| crystal | symmetry | experiment | theory | remark | result |
|---|---|---|---|---|---|
| Ba₂CaUO₆ | No. 14 | Ba2CaUO6 (perovskite type): formation enthalpy -3295.8 kJ/mol (298.15 K, solution calorimetry) | DFT-r2SCAN | - | energy above the convex hull 0.0 meV per atom; cohesive energy 6.26 eV/atom; density ρ 6.58 g cm⁻³; spin-orbit-corrected formation energy per atom -3.422 eV/atom |
| C10H10OS | P-1 | - | r2SCAN+rVV10 | - | abs(CQ) for S 47.6 MHz; max. NQR freq. (S) 25.0 MHz |
| tialite (dialuminium titanium pentaoxide) | - | thermal conductivity 2 W/(m K) (orthorhombic, ceramic, 293 K) | Boltzmann equation in r2SCAN | - | Wigner coherence term as a fraction of the total lattice thermal conductivity at 300 K (r2SCAN, Boltzmann transport) 6.70 %; smallest principal value of the lattice thermal conductivity tensor at 300 K calculated with the r²SCAN functional 11.61 W m-1 K-1; mean relative phonon linewidth at 300 K (BTE, r2SCAN) 2.42 %; r2SCAN BTE lattice thermal conductivity at 300 K, averaged over x, y and z 12.47 W m-1 K-1 |
| RhVOF₄ | No. 7 | - | r2SCAN+U | the magnetic order is undecided | largest atomic magnetic moment 1.71 μB; Js 0.29 T; magnitude of the spin polarisation P at the Fermi energy 99 %; ferromagnetic stabilization energy relative to the lowest competing magnetic order 1 meV per magnetic atom |